DFT results

r2SCANh gives CoBO3 (R-3c, #167) a calculated direct gap Eg^dir of 2.66 eV, a theoretical density of 5.06 g/cm^3 and an E_compound − E_competing phases of 31 meV atom⁻¹.